Calculated properties

When GeSi7 (Cm) (-2.4% biaxial strain in the (001) plane) is calculated with Tersoff (force field), the total energy per atom referenced to zero strain is 12.76 meV per atom and the average in-plane normal stress (+ tensile, − compressive) is -4.265 GPa.
We ran r2SCAN+rVV10 on orthorhombic UCuCsS3 (Cmcm, #63) and found that its distance to the convex hull is 0.0 meV per atom, its cohesive energy (E_coh) is 4.87 eV atom⁻¹ and its mass per unit volume is 5.63 g cm⁻³.
We ran Eliashberg theory (on r2SCAN's linear response, with PBEsol's spin-orbit correction) on orthorhombic SnPd3Ba (Imma, #74) and found that its Sommerfeld constant from r2SCAN with any spin-orbit coupling correction included is 6.59 mJ/(mol K²), its anisotropic Eliashberg Tc with the r2SCAN functional (incl. SOC correction, if any) is 0.0 K, its λe-ph is 0.32, its Tc (isotropic Migdal–Eliashberg) is 0.0 K, its r2SCAN λ⟨ω²⟩ with spin-orbit correction where applied is 44 meV² and its logarithmic moment ω_log of the Eliashberg spectral function at the r2SCAN level, after any spin-orbit correction is 9.3 meV.
When hexagonal RaGaBO3F2 (P6_3/m, #176) is calculated with r²SCAN, the average Bader volume of Ra is 26.0 Å³, the average Bader volume of Ga is 7.6 Å³, the average Bader volume of B is 1.5 Å³, the average Bader volume of O is 14.1 Å³ and the average Bader volume of F is 13.7 Å³.
When tetragonal InTiHf2 (P4/mmm, #123) is calculated with r²SCAN, the ρλ along the worst axis is 27.8 ×10⁻¹⁶ Ω m².
When cubic ReW3 (Fm-3m, #225) is calculated with r²SCAN, the shear modulus μ is 168 GPa and the Young's modulus of elasticity is 432 GPa.
We ran PBEsol on ScGaO3 (R-3) and found that its shear modulus μ is 82 GPa and its Young's modulus of elasticity is 217 GPa.
We ran r2SCAN+rVV10 with HSE06 band edges on Fm-3m KF(100) grown on P-43m Cu3TaS4(100) and found that its hole barrier from KF into Cu3TaS4 is -3.04 eV and its electron barrier from Cu3TaS4 into KF is 2.52 eV.
When tetragonal AlFeHf2 (P4/mmm, #123) (spins parallel) is calculated with PBEsol, the degree of spin polarisation around EF is 33.85 % and the largest on-site spin moment is 1.156 μ_B.
When Mg3Rh2Pt (P-3m1) is calculated with r²SCAN (remark: metallic, and in good metals electrons carry most of the heat), the ratio of bulk to shear moduli (K/G) is 1.94, the speed of longitudinal sound waves is 5.04 km/s, the vt is 2.78 km/s, the Debye-averaged speed of sound is 3.10 km/s, the θD is 375 K and the minimum phonon thermal conductivity is 0.97 W/m·K.
When Ta4ON (I-4m2) is calculated with MS0, the heat of formation is -0.96 eV atom⁻¹.
We ran r²SCAN on MgRh2Al2 (P4/mbm) and found that its absorption cross section per particle volume (C_abs/V) for a small sphere immersed in water, 400 to 700 nm is 19 μm²/μm³ and its absorption cross section per particle volume (C_abs/V) for a small sphere immersed in water, 700 to 1350 nm is 7.3 μm²/μm³.
We ran r²SCAN on tetragonal IrRuLaB2 (I-4m2, #119) and found that its shear modulus μ is 76.3 GPa, its Young's modulus of elasticity is 192 GPa, its ν is 0.26, its mass per unit volume is 9.53 g cm⁻³, its bulk modulus of elasticity is 126 GPa and its universal anisotropy index A^U is 2.0.
We ran r2SCAN+rVV10 shifted to the HSE06 gap on monoclinic AmAg2Br8 (C2/m, #12) and found that its n∞ is 2.42, its ε∞ is 5.87, its n at 589 nm is 2.22, its long-wavelength birefringence is 0.397, its birefringence at 589 nm is 0.612 and its direct optical absorption onset E_onset at 1 μm⁻¹ is 0.98 eV.
When cubic Tl4Pt4K3 (I-43m, #217) is calculated with r2SCAN+rVV10, the shear modulus μ is 21 GPa and the Young's modulus of elasticity is 57 GPa.
We ran r2SCAN+rVV10 on an Au(111)/β-gallia-structured Ga2O3(100) stack and found that its interfacial spacing d is 2.69 angstrom.